Simulation summary

GaZn₆NiSr₂ (No. 166) by r²SCAN -> E above hull 67 meV per atom, E_coh 2.24 eV atom⁻¹, DOS at EF 0.44 per eV per atom, band-structure Sommerfeld coefficient γ_band 10.5 mJ/(mol K²), ρ 5.73 g/cm^3
AlMg₁₅ (No. 187) by r²SCAN -> E above hull 11 meV per atom, E_coh 1.82 eV atom⁻¹, DOS at EF 0.37 per eV per atom, band-structure Sommerfeld coefficient γ_band 13.9 mJ/(mol K²), ρ 1.84 g/cm^3
Co2NiGa3 (P4/mmm) by r²SCAN -> E above hull 26 meV per atom, E_coh 4.02 eV atom⁻¹, DOS at EF 0.34 per eV per atom, band-structure Sommerfeld coefficient γ_band 4.86 mJ/(mol K²), ρ 9.05 g/cm^3
VAt₃ (No. 193) by r2SCAN+rVV10 -> E above hull 11 meV per atom, DOS at EF 0.85 per eV per atom, band-structure Sommerfeld coefficient γ_band 8.04 mJ/(mol K²), ρ 7.56 g/cm^3, DFT+SOC formation energy -0.372 eV atom⁻¹